First-principles data

formula, symmetry, theory, remark, result
Pb2SrF6, I4/mmm, SevenNet-0 (machine-learned potential), -, conventional cell volume 338.8 Å³; number of formula units Z 2
Ga5AlP3Sb3, P3m1, MACE-MPA-0 (machine-learned potential), -, conventional cell volume (Z = 1) 302.3 Å³
TaV3O7, P1, r²SCAN+U, -, conventional cell volume (Z = 2) 238.7 Å³
NiPt, P-6m2, EAM (force field), -, conventional cell volume (Z = 1) 25.03 Å³
CsCl-type LaAg, -, HSE06, -, conventional cell volume (Z = 1) 56.72 Å³; volume per atom 28.36 Å³
PbTa3S6, P63/mcm, r2SCAN, -, conventional cell volume 436.2 Å³; number of atoms in the cell 20
CdGa4P4S, R3m, PET-OMAD-S (machine-learned potential), -, "conventional cell volume (hexagonal axes, 30 atoms) 627.0 Å³"
cubic K2SiF6, Fm-3m, PBEsol, -, conventional cell volume 525.9 Å³; number of atoms in the cell 36
KTaF6, Fm-3m, HSE06, -, conventional cell volume (32 atoms) 763.7 Å³
TaP, I41md, HSE06, -, conventional cell volume 124.7 Å³; number of formula units Z 4
antifluorite Na2Se, Fm-3m, SCAN, -, conventional cell volume 306.0 Å³; number of formula units Z 4
InAsTe, Pnma, rev-vdW-DF2, -, conventional cell volume (Z = 4) 362.4 Å³
Sb2GaP2As, P3m1, PBE+D3(BJ), doubtful: it relaxed to a cell whose proportions differ from the given one's by over 8%, conventional cell volume (6 atoms) 162.7 Å³; volume per atom 27.12 Å³
SnSO4, Pnma, r²SCAN+rVV10, -, conventional cell volume (Z = 4) 331.2 Å³
KO3Br, R3m, PBEsol, -, conventional cell volume (hexagonal axes) 249.4 Å³; number of formula units Z 3; volume per atom 16.63 Å³
V5WRu2, I4/mmm, r2SCAN, -, conventional cell volume 216.6 Å³; number of formula units Z 2